Crystal; Symmetry; Method; Result
EuTiN2; Pmmn; r²SCAN; "plasma frequency 1.21 eV; rms Fermi velocity 1.92 ×10⁵ m/s; resistivity times mean free path 84.5 ×10⁻¹⁶ Ω m²; lowest plasma frequency 0.46 eV; highest plasma frequency 1.54 eV; resistivity times mean free path along best axis 50.9 ×10⁻¹⁶ Ω m²"
Zn₁₁PdMg₁₇; Cm, monoclinic; r²SCAN; "plasma frequency 4.25 eV; rms Fermi velocity 6.56 ×10⁵ m/s; resistivity times mean free path 19.0 ×10⁻¹⁶ Ω m²; lowest plasma frequency 4.17 eV; highest plasma frequency 4.38 eV; resistivity times mean free path along best axis 17.8 ×10⁻¹⁶ Ω m²"
Ca3Ni6Cu2Al; R-3m; r²SCAN; "plasma frequency 2.91 eV; rms Fermi velocity 2.97 ×10⁵ m/s; resistivity times mean free path 18.0 ×10⁻¹⁶ Ω m²; lowest plasma frequency 2.67 eV; highest plasma frequency 3.34 eV; resistivity times mean free path along best axis 14.6 ×10⁻¹⁶ Ω m²"
Ru₂TaZr; Fm3̄m, cubic; r²SCAN; "plasma frequency 5.17 eV; rms Fermi velocity 4.63 ×10⁵ m/s; resistivity times mean free path 9.61 ×10⁻¹⁶ Ω m²; spin polarisation of current 9 %"
IrMo₃Ta₆; P2₁/m, monoclinic; r²SCAN; "plasma frequency 4.47 eV; rms Fermi velocity 4.94 ×10⁵ m/s; resistivity times mean free path 13.1 ×10⁻¹⁶ Ω m²; lowest plasma frequency 4.34 eV; highest plasma frequency 4.64 eV; resistivity times mean free path along best axis 12.1 ×10⁻¹⁶ Ω m²"
Tm₅Sb₃; P6₃/mcm, hexagonal; r²SCAN+rVV10; "plasma frequency 2.80 eV; rms Fermi velocity 3.36 ×10⁵ m/s; resistivity times mean free path 23.4 ×10⁻¹⁶ Ω m²; lowest plasma frequency 2.32 eV; highest plasma frequency 3.56 eV; resistivity times mean free path along best axis 15.7 ×10⁻¹⁶ Ω m²"
SnPdEr; P6̄2m, hexagonal; r²SCAN; "plasma frequency 3.21 eV; rms Fermi velocity 5.04 ×10⁵ m/s; resistivity times mean free path 24.6 ×10⁻¹⁶ Ω m²; lowest plasma frequency 2.70 eV; highest plasma frequency 4.05 eV; resistivity times mean free path along best axis 15.3 ×10⁻¹⁶ Ω m²"
Rb3Sc2HfTe6; C2/m; r²SCAN+rVV10; "plasma frequency 1.88 eV; rms Fermi velocity 3.12 ×10⁵ m/s; resistivity times mean free path 45.9 ×10⁻¹⁶ Ω m²; lowest plasma frequency 0.91 eV; highest plasma frequency 2.23 eV; resistivity times mean free path along best axis 33.6 ×10⁻¹⁶ Ω m²"
Nb₅Te; Cmmm, orthorhombic; r²SCAN; "plasma frequency 3.86 eV; rms Fermi velocity 4.08 ×10⁵ m/s; resistivity times mean free path 14.4 ×10⁻¹⁶ Ω m²; lowest plasma frequency 3.62 eV; highest plasma frequency 4.16 eV; resistivity times mean free path along best axis 12.9 ×10⁻¹⁶ Ω m²"
BiY₂As; R3̄m, rhombohedral; r²SCAN+rVV10; "plasma frequency 2.39 eV; rms Fermi velocity 6.90 ×10⁵ m/s; resistivity times mean free path 60.1 ×10⁻¹⁶ Ω m²; lowest plasma frequency 2.23 eV; highest plasma frequency 2.46 eV; resistivity times mean free path along best axis 57.2 ×10⁻¹⁶ Ω m²"
Au₅Sb; P4/mmm, tetragonal; r²SCAN; "plasma frequency 5.88 eV; rms Fermi velocity 10.1 ×10⁵ m/s; resistivity times mean free path 14.9 ×10⁻¹⁶ Ω m²; lowest plasma frequency 5.69 eV; highest plasma frequency 6.24 eV; resistivity times mean free path along best axis 13.6 ×10⁻¹⁶ Ω m²"
Au₂Pt₇Y₃; R3̄m, rhombohedral; r²SCAN; "plasma frequency 2.95 eV; rms Fermi velocity 3.43 ×10⁵ m/s; resistivity times mean free path 20.7 ×10⁻¹⁶ Ω m²; lowest plasma frequency 2.81 eV; highest plasma frequency 3.02 eV; resistivity times mean free path along best axis 19.8 ×10⁻¹⁶ Ω m²"